β-Li3TaO4 (C2/c), interstitial O by r²SCAN with HSE06 band edges → number of unpaired electrons in the +2 charge state 0.00, number of unpaired electrons in the +1 charge state 1, number of unpaired electrons in the 0 charge state 0.00, number of unpaired electrons in the -2 charge state 0.00
aluminum orthoarsenate (AlAsO₄) (I4̄) by r2SCAN meta-GGA → band center of the strongest IR absorption 935 cm-1, integrated molar absorption coefficient of the strongest IR band 1566 km/mol, combined IR intensity of all vibrational modes 3595 km/mol, highest polar LO phonon frequency 1036 cm-1
RbMgH2F (P4/mmm), +1.5% uniaxial strain along [110] by r2SCAN meta-GGA → total (electronic + ionic) dielectric constant 8.3
Pm3̄m MgAu (110)/Pm3̄m ZrRh₃ (110) by r²SCAN+rVV10 → W_sep 3.10 J/m2, minimum distance across the interface d_min 2.52 Å, ΔΦ (MgAu relative to ZrRh₃) -0.244 eV
ordered In₀.₄Ga₀.₆As₀.₈P₀.₂ (I4̄m2) by DFT (PBEsol) → incompressibility 65 GPa
SrMgPtGe₂ (I4̄m2) by r²SCAN+D3(BJ)-ATM → near-Fermi-level density of states (DOS, window half-width ≈ 0.2 eV) 0.304 states/eV per atom
MnTe2S6 (C2/m), at 300 K by r²SCAN+rVV10 → cutoff frequency for 50% of the phonon heat transport 49 cm-1, cutoff frequency for 90% of the phonon heat transport 124 cm-1
C₁₀H₈Br₂HgN₂S₂ (C2/c) by r²SCAN+rVV10 → elastic constant C11 26.0 GPa, elastic constant C12 4.1 GPa, elastic constant C13 4.0 GPa, elastic constant C22 14.3 GPa, elastic constant C23 12.0 GPa, elastic constant C33 20.6 GPa
CaPd₄P₂ (P4₂/mnm), La atom occupying a Ca lattice site (LaCa), substitution level 1/4 by PET-OMAD-S (machine-learned potential) → energy of substitution -0.81 eV
(101̄0) V₂W₇ surface (P3̄m1), d_slab = 15.2 Å by r2SCAN meta-GGA → vacuum work function 4.19 eV
Sc₂CuZn (P4/mmm) by r2SCAN meta-GGA → incompressibility 89 GPa
zinc-blende GeSi (F-43m), Mg on Si's site by r²SCAN with HSE06 band edges → E(0/-) - E_VBM 0.24 eV, E_CBM - E(0/-) 0.86 eV, E(-/2-) - E_VBM 0.56 eV, E_CBM - E(-/2-) 0.54 eV
CuVF₆ (P1̄) by r2SCAN meta-GGA → K/G 1.10, vl 4.10 km/s, shear-wave speed cs 2.63 km/s, average acoustic velocity 2.89 km/s, ΘD 374 K, minimum lattice contribution to the thermal conductivity 0.99 W/m-K
Cs₂CrF₆ (Fm3̄m) by r²SCAN+U → Cs 5p orbital occupancy per atom 6.0, occupied Cs 5p band center relative to the valence band maximum -5.50 eV, Cr 3d orbital occupancy per atom 3.7, occupied Cr 3d band center relative to the valence band maximum -3.20 eV, F 2p orbital occupancy per atom 5.6, occupied F 2p band center relative to the valence band maximum -2.85 eV
Sm₂BiO₂ (I4/mmm) by r2SCAN meta-GGA → λ at the reflectance dip 530 nm, reflectance at the local minimum of the reflection spectrum 9 %
HgPSeS2 (P-1) by r²SCAN+rVV10 → energy spacing of the two uppermost valence bands 0.29 eV
NaAgSnSe₃ (P2₁/m) by r²SCAN+rVV10 → main component Vzz of the EFG tensor at Na 0.61 ×10²¹ V/m², electric field gradient asymmetry η at the sodium nucleus 0.37, unsigned quadrupole coupling constant (QCC) of Na 1.55 MHz, highest zero-field quadrupole resonance frequency of the Na nuclei 0.790 MHz, main component Vzz of the EFG tensor at Ag -4.66 ×10²¹ V/m², electric field gradient asymmetry η at the silver nucleus 0.03
caesium antimony bromide (Cs₃Sb₂Br₉) (P3̄m1), temperature: 300, bands: hse06, carriers: holes, doping: 19 by strained cells' levels (r²SCAN, without spin-orbit coupling) → hole deformation potential 1.6 eV
BaPt₂Zn₄ (P4₂/mnm) by r2SCAN meta-GGA → mean imaginary dielectric constant ε₂ due to interband transitions at wavelengths of 800 to 2500 nm 25
MgCdZnO₃ (P3m1), (0001) biaxial strain, ε = -0.5% by B1WC → calculated E_gap 1.82 eV
AgTeO₃ (P2₁/m), vacant Te site (VTe), at (0.52, 0.25, 0.68) on a 2e lattice site by r²SCAN with HSE06 band edges → number of unpaired electrons in the -3 charge state 1, number of unpaired electrons in the -4 charge state 0.00
MgZn₂Ga₃ (Cmmm) by r2SCAN meta-GGA → elastic constant C11 103 GPa, elastic constant C12 45.6 GPa, elastic constant C13 45.9 GPa, elastic constant C22 108 GPa, elastic constant C23 43.5 GPa, elastic constant C33 123 GPa
CuMnTeS (R3m) by HSE06 hybrid DFT → calculated E_gap 0.00 eV
MgV₂O₄ (P1) by r²SCAN+U shifted to the HSE06 gap → calculated absorption onset energy minus bandgap 0.18 eV, direct absorption onset at α = 10 μm⁻¹ 3.13 eV, coefficient of direct absorption for 589 nm light 0.00 per μm, photovoltaic efficiency limit of a 0.5 μm film from direct optical transitions 6.7 %